DFT results

When monoclinic Sn<sub>3</sub>GaIr<sub>2</sub>Sr<sub>2</sub> [Cm] is calculated with r2SCAN meta-GGA (remark: metallic, and in good metals electrons carry most of the heat), the bulk-to-shear modulus ratio is 1.96, the longitudinal sound velocity is 3.63 km/s, the shear wave velocity is 2.00 km/s, the average sound velocity is 2.23 km/s, the Θ<sub>D</sub> is 231 K and the minimum phonon thermal conductivity is 0.51 W/m·K. We ran r2SCAN meta-GGA on Sr2ZnPN [P21/m] and found that its bulk-to-shear modulus ratio is 1.63, its longitudinal sound velocity is 4.99 km/s, its shear wave velocity is 2.90 km/s, its average sound velocity is 3.22 km/s, its Θ<sub>D</sub> is 343 K and its minimum phonon thermal conductivity is 0.77 W/m·K. When orthorhombic Ir<sub>2</sub>Ru<sub>3</sub>W<sub>3</sub> [Pmmm] is calculated with r2SCAN meta-GGA (remark: metallic, and in good metals electrons carry most of the heat), the bulk-to-shear modulus ratio is 1.87, the longitudinal sound velocity is 5.79 km/s, the shear wave velocity is 3.23 km/s, the average sound velocity is 3.60 km/s, the Θ<sub>D</sub> is 440 K and the minimum phonon thermal conductivity is 1.1 W/m·K. We ran r2SCAN meta-GGA on Ba2YReO6 [Fm-3m] and found that its bulk-to-shear modulus ratio is 2.26, its longitudinal sound velocity is 5.80 km/s, its shear wave velocity is 3.06 km/s, its average sound velocity is 3.42 km/s, its Θ<sub>D</sub> is 415 K and its minimum phonon thermal conductivity is 1.1 W/m·K. We ran r2SCAN meta-GGA on monoclinic GaZn<sub>2</sub>Rh [P2<sub>1</sub>/m] (remark: metallic, and in good metals electrons carry most of the heat) and found that its bulk-to-shear modulus ratio is 2.68, its longitudinal sound velocity is 4.77 km/s, its shear wave velocity is 2.38 km/s, its average sound velocity is 2.67 km/s, its Θ<sub>D</sub> is 330 K and its minimum phonon thermal conductivity is 0.91 W/m·K. We ran r2SCAN meta-GGA on BaGd2PdO5 [P4/mbm] and found that its bulk-to-shear modulus ratio is 2.16, its longitudinal sound velocity is 5.26 km/s, its shear wave velocity is 2.81 km/s, its average sound velocity is 3.14 km/s, its Θ<sub>D</sub> is 385 K and its minimum phonon thermal conductivity is 1.0 W/m·K. When trigonal Ga<sub>3</sub>Co<sub>2</sub> [P-3m1] is calculated with r2SCAN meta-GGA (remark: metallic, and in good metals electrons carry most of the heat), the bulk-to-shear modulus ratio is 1.87, the longitudinal sound velocity is 5.48 km/s, the shear wave velocity is 3.06 km/s, the average sound velocity is 3.41 km/s, the Θ<sub>D</sub> is 427 K and the minimum phonon thermal conductivity is 1.1 W/m·K. We ran r2SCAN meta-GGA on hexagonal PdEu<sub>2</sub>Si<sub>3</sub> [P6/mmm] (remark: metallic, and in good metals electrons carry most of the heat) and found that its bulk-to-shear modulus ratio is 1.47, its longitudinal sound velocity is 4.78 km/s, its shear wave velocity is 2.86 km/s, its average sound velocity is 3.16 km/s, its Θ<sub>D</sub> is 339 K and its minimum phonon thermal conductivity is 0.76 W/m·K. When Cr2Pd9Ag [P4/mmm] is calculated with r2SCAN meta-GGA (remark: metallic, and in good metals electrons carry most of the heat), the bulk-to-shear modulus ratio is 3.11, the longitudinal sound velocity is 4.67 km/s, the shear wave velocity is 2.22 km/s, the average sound velocity is 2.50 km/s, the Θ<sub>D</sub> is 301 K and the minimum phonon thermal conductivity is 0.83 W/m·K. When hexagonal Al<sub>6</sub>SrBa<sub>4</sub> [P-6m2] is calculated with r2SCAN meta-GGA (remark: metallic, and in good metals electrons carry most of the heat), the bulk-to-shear modulus ratio is 1.74, the longitudinal sound velocity is 3.70 km/s, the shear wave velocity is 2.11 km/s, the average sound velocity is 2.34 km/s, the Θ<sub>D</sub> is 220 K and the minimum phonon thermal conductivity is 0.44 W/m·K. We ran r2SCAN meta-GGA on rhombohedral HfIn<sub>2</sub>CaO<sub>6</sub> [R3] and found that its bulk-to-shear modulus ratio is 2.51, its longitudinal sound velocity is 5.94 km/s, its shear wave velocity is 3.03 km/s, its average sound velocity is 3.40 km/s, its Θ<sub>D</sub> is 429 K and its minimum phonon thermal conductivity is 1.2 W/m·K. When orthorhombic AlMgYSe<sub>4</sub> [Imma] is calculated with r2SCAN+rVV10, the bulk-to-shear modulus ratio is 2.27, the longitudinal sound velocity is 4.91 km/s, the shear wave velocity is 2.59 km/s, the average sound velocity is 2.89 km/s, the Θ<sub>D</sub> is 296 K and the minimum phonon thermal conductivity is 0.66 W/m·K.